DFT results

Formula  Space group  Functional  Result
CuZnCr4Se8  F-43m, cubic  r²SCAN  energy above the convex hull 5 meV/atom; cohesive energy Ec 3.61 eV atom⁻¹; electronic DOS g(EF) 0.36 per eV per atom; γ_band 11.8 mJ/(mol K²); crystal density 5.62 g/cc
ScCrSi  Pnma, orthorhombic  r²SCAN  energy above the convex hull 20 meV/atom; cohesive energy Ec 4.63 eV atom⁻¹; electronic DOS g(EF) 0.33 per eV per atom; γ_band 2.34 mJ/(mol K²); crystal density 4.07 g/cc
LaWGe3  P6_3/mmc, hexagonal  r²SCAN  energy above the convex hull 61 meV/atom; cohesive energy Ec 5.10 eV atom⁻¹; electronic DOS g(EF) 0.26 per eV per atom; γ_band 3.05 mJ/(mol K²); crystal density 9.06 g/cc; SOC-corrected formation energy -0.389 eV atom⁻¹
Pd5Zn2Al  Pbam, orthorhombic  r²SCAN  energy above the convex hull 0.0 meV/atom; cohesive energy Ec 4.03 eV atom⁻¹; electronic DOS g(EF) 0.25 per eV per atom; γ_band 4.80 mJ/(mol K²); crystal density 10.05 g/cc